Within PET-OMat-S (machine-learned potential), PdNi$_{6}$CuIn$_{4}$ (Pmm2, No. 25) is found to have a volume of the conventional unit cell (Z = 1) of 196.7 Å³.
In$_{4}$SbAs$_{3}$ (P$\bar{4}$3m, No. 215) was studied in MACE-MPA-0 (machine-learned potential), where its volume of the conventional unit cell equals 250.7 Å³ and its number of formula units Z equals 1.
Within HSE06, Sr3Ga4O9 (P-1) is found to have a volume of the conventional unit cell of 487.7 Å³, a number of atoms in the cell of 32 and a volume per atom of 15.24 Å³.
Within PBE+D3(BJ), α-AgF$_{2}$ is found to have a volume of the conventional unit cell (12 atoms) of 173.4 Å³.
AlSiP (Pnma, No. 62) was studied in LAK, where its volume of the conventional unit cell equals 250.7 Å³ and its number of formula units Z equals 4.
Cu$_{2}$ZnGeTe$_{3}$S (Cm, No. 8) was studied in r2SCAN+rVV10, where its volume of the conventional unit cell equals 390.7 Å³ and its number of atoms in the cell equals 16.
Within r2SCAN+rVV10, Cs$_{3}$KCd$_{2}$Cl$_{8}$ (P$\bar{3}$m1, No. 164) is found to have a volume of the conventional unit cell of 487.5 Å³ and a number of formula units Z of 1.
Mg$_{2}$CdSe$_{2}$S (Cmc2$_{1}$, No. 36) was studied in PBEsol, where its volume of the conventional unit cell (24 atoms) equals 614.1 Å³.
chalcopyrite LiInS2 (I-42d) was studied in PBE, where its volume of the conventional unit cell equals 373.2 Å³ and its number of formula units Z equals 4.
Within PET-OMat-S (machine-learned potential), LaLuCu$_{2}$Ni$_{2}$ (P$\bar{3}$m1, No. 164) is found to have a volume of the conventional unit cell (6 atoms) of 109.8 Å³ and a volume per atom of 18.30 Å³.
Within PBEsol, Li$_{4}$Cu$_{2}$AgAl (R$\bar{3}$m, No. 166) is found to have a volume of the conventional unit cell (hexagonal axes, Z = 3) of 324.0 Å³.
ScInSnAl (P-1) was studied in PET-OMat-S (machine-learned potential), where its volume of the conventional unit cell equals 87.22 Å³, its number of formula units Z equals 1 and its volume per atom equals 21.81 Å³.
La$_{10}$CuAu (I4/mmm, No. 139) was studied in PBEsol, where its volume of the conventional unit cell (24 atoms) equals 730.8 Å³.
Within r²SCAN, calcite-type CdCO$_{3}$ is found to have a volume of the conventional unit cell (hexagonal axes) of 344.9 Å³ and a number of formula units Z of 6.
Ti$_{8}$CuAg$_{3}$ (P4/mmm, No. 123) was studied in r²SCAN, where its volume of the conventional unit cell (Z = 1) equals 199.2 Å³ and its volume per atom equals 16.60 Å³.
Within r²SCAN, Ta3Ru4Cu (Pmmm) is found to have a volume of the conventional unit cell of 120.1 Å³ and a number of atoms in the cell of 8.